Calculations on a HfMo2(110) [Fd-3m] contact on BiAlO3(11-20) [R3c] with r2SCAN+rVV10 with HSE06 band edges (remark: this method failed a lab check: a barrier's change between two metals on one substrate) yield a Schottky barrier height for holes of 3.05 eV.
With r2SCAN with HSE06 band edges, we obtain for the a-HfO2/largely disordered LaRu interface, with 7 interfacial O atoms per nm² (remark: a learned potential made the glass; doubtful) a Schottky barrier height for holes of 4.592 eV.
Calculations on the a-ZrO2/largely disordered Zr3Y interface, with 2 interfacial O atoms per nm² with r2SCAN with HSE06 band edges (remark: a learned potential made the glass; doubtful) yield a Schottky barrier height for holes of 4.401 eV.
Calculations on the a-Al2O3/Ti3Pd interface with r2SCAN with HSE06 band edges (remark: a learned potential made the glass; doubtful) yield a Schottky barrier height for holes of 4.54 eV.
With r2SCAN with HSE06 band edges, we obtain for the a-SiO2/Tl3Hf interface (remark: a learned potential made the glass; doubtful) a Schottky barrier height for holes of 5.437 eV.
With r2SCAN with hybrid band edges, we obtain for GaN covered by a-Zr0.6Sn0.4O2 (remark: a learned potential made the glass) a valence band offset (GaN relative to Zr0.6Sn0.4O2) of 1.207 eV.
Calculations on GaN covered by a-Hf0.9Mg0.1O1.9 with r2SCAN with hybrid band edges (remark: a learned potential made the glass) yield a valence band offset (GaN relative to Hf0.9Mg0.1O1.9) of 0.997 eV.
With r2SCAN with HSE06 band edges, we obtain for the a-HfO2/crystalline TaZr interface, with 7 interfacial O atoms per nm² (remark: a learned potential made the glass; doubtful) a Schottky barrier height for holes of 4.43 eV.